Calculated properties

tetragonal Nb3Zn2In (P4/mmm)
functional: HSE06 hybrid DFT
volume of the conventional unit cell: 102.3 Å³
number of formula units Z: 1

cubic SrLaAuGe (F-43m)
functional: PET-OMat-S (machine-learned potential)
volume of the conventional unit cell (16 atoms): 442.6 Å³
volume per atom: 27.66 Å³

monoclinic Cs3Te2S (C2/m)
functional: r2SCAN+rVV10
volume of the conventional unit cell: 1127 Å³
number of formula units Z: 4

monoclinic CsMoO(P2O7) (P2_1/c)
functional: r2SCAN+U
volume of the conventional unit cell: 740.2 Å³
number of atoms in the cell: 48

trigonal BaMgHg2Al2 (P-3m1)
functional: DFT (PBEsol)
volume of the conventional unit cell: 145.7 Å³
number of atoms in the cell: 6

orthorhombic Sr2CaMgCl8 (Immm)
functional: PET-OMat-S (machine-learned potential)
volume of the conventional unit cell (Z = 2): 716.8 Å³

tetragonal ScZn2Si (P4/mmm)
functional: TPSS
volume of the conventional unit cell: 61.68 Å³
number of formula units Z: 1
volume per atom: 15.42 Å³

trigonal Sn3SeS2 (P3_1)
functional: r2SCAN meta-GGA
volume of the conventional unit cell: 475.7 Å³
number of atoms in the cell: 18

rhombohedral Mo3Zr2N5 (R-3m)
functional: DFT-LDA
volume of the conventional unit cell (hexagonal axes, 30 atoms): 313.0 Å³
volume per atom: 10.43 Å³

high-pressure delta-vanadium(V) oxide
functional: r2SCANh
volume of the conventional unit cell: 283.1 Å³
number of atoms in the cell: 28

orthorhombic Fr9Mn2O2F9 (Cmcm)
functional: r2SCAN+U
volume of the conventional unit cell (88 atoms): 2253 Å³
volume per atom: 25.60 Å³

orthorhombic Li3La2Ni2 (Cmmm)
functional: r2SCAN meta-GGA
volume of the conventional unit cell (Z = 2): 329.1 Å³

orthorhombic Sr4Cu3Au (Pmm2)
functional: r2SCAN meta-GGA
volume of the conventional unit cell: 228.3 Å³
number of atoms in the cell: 8

tetragonal Nb3Se2 (I4/mmm)
functional: optB86b-vdW
volume of the conventional unit cell (10 atoms): 194.7 Å³

orthorhombic triiron boride (Fe3B) (Pnma)
functional: r2SCAN meta-GGA
remark: doubtful
volume of the conventional unit cell (Z = 4): 159.1 Å³

orthorhombic Li5SiN3 (C222_1)
functional: r2SCAN meta-GGA
volume of the conventional unit cell: 307.4 Å³
number of formula units Z: 4